crystal & symmetry & theory & result \\
\hline
Zr$_{2}$V$_{2}$C$_{3}$ & C2/m & DFT (r2SCAN) & cell volume V (14 atoms) 173.9 Å³; volume per atom 12.42 Å³ \\
InAlZnO$_{4}$ & R3m & DFT (PBEsol) & cell volume V (hexagonal axes) 234.9 Å³; number of formula units Z 3; volume per atom 11.18 Å³ \\
PdPt$_{2}$ & C2/m & MACE-MPA-0 (machine-learned potential) & cell volume V (12 atoms) 186.2 Å³ \\
BaPO$_{3}$ & R3m & r2SCAN+D4 & cell volume V (hexagonal axes, Z = 6) 747.8 Å³ \\
Ag$_{3}$SnP$_{7}$ & P2$_{1}$/m & DFT (r2SCAN) & cell volume V (22 atoms) 441.8 Å³ \\
MgRhGe$_{2}$ & Cmcm & DFT (r2SCAN) & cell volume V (Z = 4) 264.6 Å³ \\
K$_{3}$(CO$_{3}$)F & R-3c & DFT (r2SCAN) & cell volume V (hexagonal axes, Z = 6) 768.0 Å³ \\
Y$_{6}$PdGe$_{2}$ & P-62m & DFT (r2SCAN) & cell volume V 232.7 Å³; number of formula units Z 1 \\
SrSiS$_{3}$ & C2/m & DFT (r2SCAN) & cell volume V (Z = 4) 473.0 Å³; volume per atom 23.65 Å³ \\
BaCu$_{2}$Se$_{4}$ & I4$_{1}$/a & DFT (r2SCAN) & cell volume V (Z = 4) 744.3 Å³; volume per atom 26.58 Å³ \\
GaAl4As4P & I-4 & DFT (PBEsol) & cell volume V 447.2 Å³; number of atoms in the cell 20 \\
Lu5ScIrO12 & P1 & r2SCAN+D3(BJ) & cell volume V 235.7 Å³; number of formula units Z 1; volume per atom 12.41 Å³ \\
Ga$_{4}$TeSe$_{2}$S & Pm & HSE06+D3(BJ) & cell volume V 195.1 Å³; number of atoms in the cell 8 \\
Y2Fe2CGe2 & C2/m & DFT (r2SCAN) & cell volume V 224.0 Å³; number of formula units Z 2 \\
Pb2HfSnO6 & Pmm2 & PET-OMat-S (machine-learned potential) & cell volume V 144.2 Å³; number of formula units Z 1 \\
HfZr$_{2}$As$_{4}$ & I-42d & DFT (PBEsol) & cell volume V 523.2 Å³; number of formula units Z 4 \\